First-principles data

Within DFT-r2SCAN, AuGaSn [F-43m] is found to have a formation energy of -0.12 eV/atom. Within DFT-r2SCAN, TiTa2W2N3 [I4/mmm] is found to have a formation energy of -1.07 eV/atom. Within DFT-PBEsol, Rh5Zn [Cmmm] is found to have a formation energy of -0.06 eV/atom. W3Ni3C [Fd-3m] was studied in DFT-r2SCAN, where its formation energy equals -0.02 eV/atom. Within DFT-r2SCAN, SnPb4SeTe4 [C2/m] is found to have a formation energy of -0.49 eV/atom. NaSrBiO3 [P21/m] was studied in DFT-r2SCAN, where its formation energy equals -1.95 eV/atom. Co2Fe3Sn(PO4)6 [P1] was studied in r2SCAN+U, where its formation energy equals -2.12 eV/atom. Within DFT-r2SCAN, PdAgSn4 [P4/mmm] is found to have a formation energy of -0.10 eV/atom. ordered BaMg2Ge1.5Si0.5 [P-4m2] was studied in DFT-r2SCAN, where its formation energy equals -0.47 eV/atom. Within MACE-MPA-0 (machine-learned potential), PtO [P42/m] is found to have a formation energy of -0.32 eV/atom. Experiment gives PtO (P42/mmc) a formation enthalpy of -71.2 kJ/mol (298 K). Pb2Sn2HgS5 [Cm] was studied in DFT-HSE06, where its formation energy equals -0.38 eV/atom. Within r2SCAN+rVV10, ordered ZnBr0.5Cl1.5 [Pmm2] is found to have a formation energy of -1.32 eV/atom. Within DFT-PBEsol, Ti2Si [P4/nmm] is found to have a formation energy of -0.69 eV/atom. Y2MnO4(AsO4) [I-4m2] was studied in r2SCAN+U, where its formation energy equals -2.62 eV/atom. Within DFT-r2SCAN, LaYBi2 [R-3m] is found to have a formation energy of -1.22 eV/atom. NiAu2Te2 [Ibam] was studied in DFT-r2SCAN, where its formation energy equals -0.01 eV/atom. Within PET-MAD-S 1.6 (machine-learned potential), ordered In0.875Al0.125Sb [Amm2] is found to have a formation energy of -0.24 eV/atom. Sc2Zn3Al3 [Amm2] was studied in DFT-r2SCAN, where its formation energy equals -0.37 eV/atom. Within r2SCAN+D4, high-temperature monoclinic BiPO4 is found to have a formation energy of -2.14 eV/atom. As measured, BiPO4 (monoclinic, P21/c) has a formation enthalpy of -1173 kJ/mol. Within MACE-MPA-0 (machine-learned potential), Ta2Ag [Fmmm] is found to have a formation energy of 0.15 eV/atom. LuZrCoNiAl [Pmm2] was studied in DFT-r2SCAN, where its formation energy equals -0.45 eV/atom. Within DFT-PBEsol, KAuS2 [Pmmm] is found to have a formation energy of -0.57 eV/atom. Within WC, V4CrRu3 [P4/mmm] (remark: doubtful: it includes the strain energy of another functional's geometry) is found to have a formation energy of -0.24 eV/atom. Cs3BP2 [C2/c] was studied in DFT-PBEsol, where its formation energy equals -0.41 eV/atom.